DFT results

| compound | symmetry | theory | average linear CTE at 1000 K [ppm/K] | average linear CTE at 1300 K [ppm/K] |
|---|---|---|---|---|
| Ca₄Bi₂O₉ | P3̄c1 | r2SCAN meta-GGA | 10.3 | 10.4 |